Computed values

AgPdAuO4 (Imma, no. 74) was studied in DFT-r2SCAN, where its bandgap pressure coefficient α_P equals 21.5 meV/GPa, its calculated dE_g/d ln V equals -2.62 eV, its calculated change in the smallest direct energy gap per unit volumetric strain equals -3.10 eV and its inverse volume compressibility equals 122 GPa.
Ba5Ga4Se10 (Fmm2, no. 42) was studied in r2SCAN+rVV10, where its bandgap pressure coefficient α_P equals -5.1 meV/GPa, its calculated dE_g/d ln V equals 0.19 eV, its calculated change in the smallest direct energy gap per unit volumetric strain equals 0.15 eV and its inverse volume compressibility equals 37.0 GPa.
Within DFT-r2SCAN, SrRuTeO6 (P312) is found to have a bandgap pressure coefficient α_P of -5.0 meV/GPa, a calculated dE_g/d ln V of 0.46 eV, a calculated change in the smallest direct energy gap per unit volumetric strain of 0.46 eV, a logarithmic volume derivative of the magnetic moment of 0.06 and an inverse volume compressibility of 91.7 GPa.
Within DFT-r2SCAN, BaSrHf2O6 (I-42m) is found to have a bandgap pressure coefficient α_P of 21.7 meV/GPa, a calculated dE_g/d ln V of -3.53 eV, a calculated change in the smallest direct energy gap per unit volumetric strain of -3.40 eV and an inverse volume compressibility of 163 GPa.